When Ce1 Co1 Si2 in Cmcm, No. 63 is calculated with PBE, the unit cell volume is 268.8 Å³, the number of formula units Z is 4 and the volume per atom is 16.80 Å³.
When Ga1 Nb1 Os2 in Fm-3m, No. 225 is calculated with r2SCAN, the unit cell volume (16 atoms) is 238.9 Å³ and the volume per atom is 14.93 Å³.